Computed values

| formula | symmetry | case | method | ΔE_ads of undissociated H2O at the r²SCAN level [eV] |
|---|---|---|---|---|
| hafnium(III) nitride (HfN) | #194 | (10-10) surface | r2SCAN | -0.87 |